Computed values

[DFT-r2SCAN] CdZn4Se5 [I-4m2]: bulk modulus = 62 GPa
[DFT-r2SCAN] GaHfSe [P4/nmm, No. 129]: nearest-neighbour Ga–Ga distance = 2.58 Å, nearest-neighbour bond length d(Hf–Se) = 2.75 Å
[optB88-vdW] Zr3InB [Pm-3m, No. 221]: volume = 20.4 Å³ per atom
[DFT-PBEsol] Ge9C [I-4, No. 82]: CBM effective mass = 0.02 m_e
[r²SCAN+rVV10] Y4RhTe2Se [P2/m, No. 10]: elastic constant C46 = 15.6 GPa
[DFT-HSE06] Ba3In2O6 [I4/mmm], Ba 3d5/2 core level: electron binding energy with the valence band edge Ev taken as zero = 773.70 eV
[DFT-r2SCAN] BaNiCuZn [R3m, No. 160]: imaginary part of the dielectric constant due to interband transitions at 3 eV = 6.4, imaginary part of the dielectric constant due to interband transitions at 5 eV = 3.6
[DFT-HSE06] tetragonal barium titanate [P4mm, No. 99], Co atom occupying a Ba lattice site (Co_Ba) (remark: further charges may be stable; By its imaginary polar vibration the perfect crystal would distort at 0 K, and these numbers are for the undistorted form): E_ZPL (electron capture, initial charge +1) = 1.87 eV, lattice relaxation energy for electron capture by the +1 charge state = 1.72 eV, avg. phonon energy (e⁻ capture at q = +1) = 71 meV, lower-bound Huang-Rhys factor for capture of an electron by the defect with charge +1 = 24.2, classical electron capture barrier for charge state +1 = 0.00 eV
[rMS-RPBEl] ScNi2Cu4 [I4/mmm, No. 139], (101) facet, 11.2-Å-thick slab: WF = 4.47 eV
[DFT-r2SCAN] Ba2BiCu2S5 [C2/m, No. 12]: calculated bandgap = 0.00 eV
[PET-MAD-S 1.6+D3(BJ) (machine-learned potential)] CsHg2TlTe2Se2 [C2]: polycrystalline shear wave velocity = 1.051 km/s, Debye temperature derived from elastic moduli = 104.1 K
[DFT-r2SCAN] TiMo3N4 [Pm-3m, No. 221]: volume = 10.1 Å³ per atom